Computed values

hybrid DFT (HSE06) predicts that Y4O4S3 in Cm has a magnetic moment of 0.00 μB/formula unit. r2SCAN+U gives K2CuP2O7 in P-421m a magnetic moment of 0.00 μB/formula unit. r2SCAN+rVV10 predicts that MnAu14Sn in P4/mmm (remark: another spin order may be lower) has a magnetic moment of 4.64 μB/formula unit. SCAN gives intermetallic Ru2CoNi in P-6m2 (remark: another spin order may be lower) a magnetic moment of 0.93 μB/formula unit. DFT (r2SCAN) predicts that intermetallic LuZrZn2 in Fm-3m has a magnetic moment of 0.00 μB/formula unit. DFT (r2SCAN) gives Co2PdAl4 in I4/mmm a magnetic moment of 0.00 μB/formula unit. DFT (r2SCAN) predicts that intermetallic TaMo7 in Immm has a magnetic moment of 0.00 μB/formula unit. r2SCAN+SOC gives the titanium fluoride TiF3 in Pm-3m a magnetic moment of 1.0 μB/formula unit. PBE+U gives the cesium chromium manganese fluoride Cs2CrMnF10 in Pmc21 a magnetic moment of 0.00 μB/formula unit. DFT (r2SCAN) gives intermetallic CaLaY4 in C2/m a magnetic moment of 0.00 μB/formula unit. DFT (r2SCAN) predicts that La3Ta2N6 in I4/mmm has a magnetic moment of 0.00 μB/formula unit. DFT (r2SCAN) predicts that the sodium palladium phosphide Na3Pd20P6 in Fm-3m has a magnetic moment of 0.00 μB/formula unit. DFT (r2SCAN) gives the calcium lead fluoride CaPbF4 in P4/mmm a magnetic moment of 0.00 μB/formula unit. HSE12s predicts that the calcium cobalt gold germanide CaCoAuGe2 in F222 (remark: another spin order may be lower) has a magnetic moment of 2.02 μB/formula unit. DFT (r2SCAN) predicts that intermetallic Pt3Sn in P-6m2 has a magnetic moment of 0.00 μB/formula unit. r2SCAN+rVV10 gives the copper chromium zirconium selenide CuCrZrSe4 in P4122 a magnetic moment of 0.00 μB/formula unit. DFT (r2SCAN) predicts that ScPtAl in P-6m2 has a magnetic moment of 0.00 μB/formula unit. r2SCAN+rVV10 gives intermetallic Gd3Au2In3 in P-62m (remark: the magnetic order is undecided) a magnetic moment of 0.00 μB/formula unit. DFT (r2SCAN) gives the neodymium yttrium scandium oxide NdYSc2O6 in P21/m (remark: 4f moments left out) a magnetic moment of 0.00 μB/formula unit. DFT (r2SCAN) predicts that Pb2GdSbO6 in C2/m has a magnetic moment of 7.0 μB/formula unit. DFT-LDA predicts that intermetallic RhCo in Pm-3m has a magnetic moment of 2.91 μB/formula unit. DFT-LDA gives epsilon-Co3N (remark: other calculations of this phase find no net moment) a magnetic moment of 2.24 μB/formula unit. r2SCAN+U gives the potassium nickel fluoride K3Ni2F8 in Pmma a magnetic moment of 0.00 μB/formula unit. DFT (r2SCAN) predicts that the manganese aluminum oxide MnAl4O7 in C2/c has a magnetic moment of 0.00 μB/formula unit. MS2 predicts that CoPS3 in C2/m (remark: in its own antiferromagnetic order) has a magnetic moment of 0.00 μB/formula unit. hybrid DFT (HSE06) predicts that cubic perovskite LaCuO3 has a magnetic moment of 0.00 μB/formula unit. DFT (r2SCAN) predicts that BaCu2Al3 in P6/mmm has a magnetic moment of 0.00 μB/formula unit. DFT (r2SCAN) predicts that the tantalum boride Ta3B in Cmcm has a magnetic moment of 0.00 μB/formula unit. optB86b-vdW predicts that orthorhombic GeS in Pnma has a magnetic moment of 0.00 μB/formula unit. DFT (r2SCAN) predicts that PtZn in I41/amd has a magnetic moment of 0.00 μB/formula unit. DFT (r2SCAN) predicts that the vanadium rhodium oxide VRh2O6 in P42/mnm has a magnetic moment of 0.00 μB/formula unit. DFT-LDA gives Ni3In2Sb in P3m1 a magnetic moment of 0.00 μB/formula unit.